DFT results

tetragonal CoCuAuNi₂ [P4mm], +0.8% equibiaxial strain in (001)
functional: EAM (force field)
strain energy E_s: 0.430 meV per atom
average in-plane stress (tensile positive): 0.678 GPa

tetragonal Zn₂SiO₄ [I4̄2m], +1% uniaxial strain parallel to [001]
functional: GGA-PBEsol
strain energy E_s: 0.132 meV per atom
uniaxial normal stress (compression negative): 0.471 GPa

trigonal ordered InP₀.₅As₀.₅ [P3m1], biaxially strained by +2.4% in the (0001) plane, cell otherwise fixed
functional: SevenNet-0 (machine-learned potential)
strain energy E_s: 10.40 meV per atom
average in-plane stress (tensile positive): 2.299 GPa

monoclinic SnWMoS₆ [Cm], -1% uniaxial strain parallel to [010]
functional: SCAN+rVV10
strain energy E_s: 1.272 meV per atom
uniaxial normal stress (compression negative): -2.028 GPa

delafossite ScCuO2 [R-3m], -0.8% uniaxial strain along [1-100]
functional: GGA-PBEsol
strain energy E_s: 0.451 meV per atom
uniaxial normal stress (compression negative): -1.440 GPa

rhombohedral MgIn₂HfO₆ [R3̄], -1% uniaxial strain parallel to [11̄00]
functional: PET-MAD-S 1.6 (machine-learned potential)
strain energy E_s: 0.850 meV per atom
uniaxial normal stress (compression negative): -2.157 GPa

tetragonal SnGeSi₄ [I4̄m2], [110]–[001] shear strain: +3.6%
functional: GAM
strain energy E_s: 6.180 meV per atom
shear stress: 2.389 GPa

Ca2CuO3 [Immm], +1% biaxial strain in the (100) plane
functional: CHGNet 0.3.0 (machine-learned potential)
strain energy E_s: 2.041 meV per atom
average in-plane stress (tensile positive): 2.496 GPa

Be2Sn2P3As [C2], -1.2% biaxial strain in the (001) plane
functional: r²SCAN
strain energy E_s: 2.916 meV per atom
average in-plane stress (tensile positive): -1.938 GPa

tetragonal Ca₇Bi₃O₂ [I4/mmm], +2.4% equibiaxial strain in (001)
functional: r²SCAN
remark: doubtful
strain energy E_s: 5.770 meV per atom

trigonal AlBN₂ [P3m1], [112̄0]–[11̄00] shear strain: +4.5%
functional: SCAN+rVV10
strain energy E_s: 6.835 meV per atom
shear stress: 5.671 GPa

tetragonal ordered Mg₀.₄Zn₀.₆O [I4/mmm], +1% equibiaxial strain in (001)
functional: rigid-ion Morse (force field)
strain energy E_s: 1.820 meV per atom
average in-plane stress (tensile positive): 3.099 GPa